When tetragonal Y2Ru5AlSi2 (P4/mbm, No. 127) is calculated with r²SCAN, the E_f is -0.7 eV per atom.
We ran r²SCAN+rVV10 on cubic FrCl (Pm-3m, No. 221) and found that its E_f is -2.3 eV per atom.
We ran r²SCAN on tetragonal ScZrAl (P4/nmm, No. 129) and found that its E_f is -0.3 eV per atom.
When monoclinic KCuBr2F (P21/m, No. 11) is calculated with r²SCAN+rVV10, the E_f is -1.5 eV per atom.
When cubic La6Ga2NF (Fm-3m, No. 225) is calculated with r²SCAN+rVV10, the E_f is -1.2 eV per atom.
We ran r²SCAN on cubic MgRhIrSn (F-43m, No. 216) and found that its E_f is -0.5 eV per atom.
We ran HSE06 on trigonal Cd3SeTe2 (P3m1, No. 156) (remark: doubtful: it includes the strain energy of another functional's geometry) and found that its E_f is -0.6 eV per atom.
When monoclinic ordered LaGe0.25Si0.75 (Cm, No. 8) is calculated with r²SCAN, the E_f is -0.8 eV per atom.
We ran r²SCAN on hexagonal CaLa2Ag6 (P6/mmm, No. 191) and found that its E_f is -0.3 eV per atom.
We ran revTPSS on monoclinic FeSbTe (P21/c, No. 14) (remark: doubtful: it includes the strain energy of another functional's geometry) and found that its E_f is -0.2 eV per atom.
We ran r²SCAN+rVV10 on triclinic IrZn2Sb (P-1, No. 2) and found that its E_f is -0.2 eV per atom.
When monoclinic C4H16ClN8NpO6 (C2/c, No. 15) is calculated with r²SCAN+rVV10, the E_f is -0.9 eV per atom.
When tetragonal MgF2 is calculated with vdW-DF3-opt2, the E_f is -3.7 eV per atom. In the lab, it shows a formation enthalpy of -1124.2 kJ/mol (298 K).
When cubic Cr4CuTe8 (F-43m, No. 216) is calculated with vdW-DF-C09 (remark: doubtful: it includes the strain energy of another functional's geometry), the E_f is -0.1 eV per atom.
We ran r²SCAN on monoclinic Ti5NbC3 (C2/m, No. 12) and found that its E_f is -0.7 eV per atom.
When monoclinic HfZrTiSnS8 (P2/m, No. 10) is calculated with SCAN (remark: doubtful: it includes the strain energy of another functional's geometry), the E_f is -1.3 eV per atom.
When tetragonal Ta3Mo2Rh (P4/mmm, No. 123) is calculated with r²SCAN, the E_f is -0.3 eV per atom.
We ran LDA on C7H5I2NO2 (P-1) (remark: doubtful: it includes the strain energy of another functional's geometry) and found that its E_f is -0.2 eV per atom.
We ran MS2 on rhombohedral ScGeSbS4 (R3m, No. 160) (remark: doubtful: it includes the strain energy of another functional's geometry) and found that its E_f is -0.8 eV per atom.
We ran r²SCAN on tetragonal LaIrAl3 (I4mm, No. 107) and found that its E_f is -0.7 eV per atom.
When hexagonal Ti4AuSiN2 (P-6m2, No. 187) is calculated with mBEEF, the E_f is -1.2 eV per atom.
When hexagonal PtMo2Se2Te4 (P-6m2, No. 187) is calculated with r²SCAN+rVV10, the E_f is -0.2 eV per atom.
When tetragonal ordered AgGa0.5Al0.5O2 (I-4, No. 82) is calculated with TPSS (remark: doubtful: it includes the strain energy of another functional's geometry), the E_f is -1.5 eV per atom.
We ran r²SCAN+rVV10 on rhombohedral CsAlH (R-3m, No. 166) and found that its E_f is -0.1 eV per atom.